First-principles data

Ru3Co2 (I4/mmm) by LDA -> volume of the unit cell (10 atoms) 118.9 Å³
GeS3 (P212121) by r²SCAN -> volume of the unit cell 400.8 Å³, number of atoms in the cell 16, volume per atom 25.05 Å³
zinc carbodiimide (P3_121) by r2SCAN+rVV10 -> volume of the unit cell 166.8 Å³, number of formula units Z 3
HfSnPtS6 (P-31m) by rev-vdW-DF2 -> volume of the unit cell 392.0 Å³, number of formula units Z 2
Ni2Mo2Cl11 (P-1) by r2SCAN+U+rVV10 -> volume of the unit cell 727.2 Å³, number of atoms in the cell 30, volume per atom 24.24 Å³
krypton (Fm-3m) by HSE06+D3 -> volume of the unit cell (4 atoms) 219.0 Å³
Mo3O3N (P6_3/m) by r²SCAN -> volume of the unit cell (Z = 2) 169.1 Å³
CsMgZn3Bi3 (Pmm2) by GGA-PBEsol -> volume of the unit cell (8 atoms) 236.9 Å³
Sr2AuBiO6 (C2/m) by LDA -> volume of the unit cell 291.8 Å³, number of atoms in the cell 20
LiGaAlSbO6 (Pna2_1) by r²SCAN -> volume of the unit cell (40 atoms) 410.0 Å³, volume per atom 10.25 Å³
ordered K0.5Li0.5GaS2 (I-4) by GAM -> volume of the unit cell (16 atoms) 387.3 Å³
CePd2Ge2 (I4/mmm) by r²SCAN -> volume of the unit cell 190.5 Å³, number of formula units Z 2
RbW2O6F (C2) by r2SCAN+rVV10 -> volume of the unit cell (Z = 6) 912.6 Å³
SrHg (Pm-3m) by LDA -> volume of the unit cell (2 atoms) 57.14 Å³
Pt5AsSe3 (P21) by r²SCAN -> volume of the unit cell (18 atoms) 336.1 Å³, volume per atom 18.67 Å³
TiNbRe2 (Fm-3m) by r²SCAN -> volume of the unit cell (Z = 4) 249.8 Å³
Li3Te (Pm-3m) by CHGNet 0.3.0 (machine-learned potential) -> volume of the unit cell (4 atoms) 77.74 Å³
HfPt6Si6 (P6/mmm) by GGA-PBEsol -> volume of the unit cell (13 atoms) 199.2 Å³
Ti2RuNiAl2 (P-6m2) by GGA-PBEsol -> volume of the unit cell 84.31 Å³, number of atoms in the cell 6
SnSi5C6 (C222) by r²SCAN -> volume of the unit cell 267.4 Å³, number of formula units Z 2
Hf4Nb4Ni3Pd (I4mm) by SevenNet-0 (machine-learned potential) -> volume of the unit cell (24 atoms) 413.3 Å³
RhCuAl6 (P-6m2) by PET-OMat-S (machine-learned potential) -> volume of the unit cell (Z = 1) 125.1 Å³
Ca2SnPF3 (P-3m1) by r²SCAN -> volume of the unit cell (70 atoms) 1264 Å³
IrGeP (Pmn2_1) by r²SCAN -> volume of the unit cell (6 atoms) 95.46 Å³
AgBiMgTe3 (P21/m) by r2SCAN+rVV10 -> volume of the unit cell 352.6 Å³, number of atoms in the cell 12
Th2ZrS6 (P-62m) by r²SCAN -> volume of the unit cell 187.3 Å³, number of formula units Z 1
Zr5Si (Cmmm) by r²SCAN -> volume of the unit cell (12 atoms) 253.2 Å³
Ru2WGa (Fm-3m) by GGA-PBEsol -> volume of the unit cell (Z = 4) 224.6 Å³, volume per atom 14.04 Å³
Mn2C (I4/mcm) by PET-OMat-S (machine-learned potential) -> volume of the unit cell (Z = 4) 102.8 Å³
Cu2HfRuS5 (I-4) by r2SCAN+rVV10 -> volume of the unit cell 2539 Å³, number of atoms in the cell 144
D022 VAl3 (I4/mmm) by vdW-DF-cx -> volume of the unit cell (Z = 2) 116.3 Å³
In2GaAlN4 (Pm) by r²SCAN -> volume of the unit cell 105.4 Å³, number of atoms in the cell 8, volume per atom 13.18 Å³